Simulation summary

Crystal & Space group & Case & Method & Result \\
\hline
HfZr2Ir2PdAl3 & Amm2 & - & r2SCAN & EFG asymmetry parameter η at the Hf site 0.09; principal EFG component V$_{zz}$ at the Zr site 7.06 ×10²¹ V/m²; EFG asymmetry parameter η at the Zr site 0.23 \\
CuInCr$_4$Se$_8$ & F-43m, cubic & neutral selenium monovacancy (VSe), 16e site (0.39, 0.39, 0.39), under Se-rich conditions & r2SCAN & defect formation energy without geometry optimisation 3.05 eV; change in total magnetic moment 0.0 Bohr magnetons \\
TiCoSi & Pnma & at 2 GPa & PBEsol & volume per atom 12.5 Å^3/atom \\
GeF$_4$ & I-43m, cubic & 3 GPa & HSE06+D3 & calculated band gap 7.84 eV \\
Lu$_6$WO$_{12}$ & R-3, rhombohedral & substitutional fluorine impurity at the oxygen site (FO), Wyckoff site 18f, x = 0.03, y = 0.22, z = 0.4 & r2SCAN with HSE06 band edges & transition level ε(+1/0) measured from the VBM 3.52 eV; donor ionization energy (+1/0) 0.80 eV \\
YPd$_4$Zn$_3$ & R-3m, rhombohedral & - & r2SCAN & real relative permittivity (n² − k²) at 633 nm -9.2; optical dielectric constant (imaginary part, 633 nm) 11 \\
CuAlTeS & Pmc2$_1$, orthorhombic & - & DD-RSH-CAM with spin-orbit coupling & calculated DD-RSH-CAM minimum direct gap minus fundamental gap 0.00 eV \\
Sc$_2$VTe$_4$ & Cm, monoclinic & - & r2SCAN+rVV10 & DOS effective mass m$_d$* of the conduction band 3.4 mₑ; N$_c$ at 300 K 1.6e+20 per cm³; E(next same-spin CB) − E(lowest CB) 0.28 eV; hole mass 0.71 mₑ; hole DOS mass m$_{dh}$ 0.98 mₑ; effective density of states at the valence band edge at 300 K 2.4e+19 per cm³ \\